With PBEsol, we obtain for Lu2C (P-3m1, no. 164) a DOS within ~0.2 eV of E_F of 0.765 states/eV per atom, a Fermi velocity averaged over the Fermi surface of 2.346 10⁵ m/s, a second-order elastic constant C11 of 169.4 GPa, a second-order elastic constant C12 of 52.57 GPa, a second-order elastic constant C13 of 14.74 GPa and a second-order elastic constant C33 of 134.4 GPa.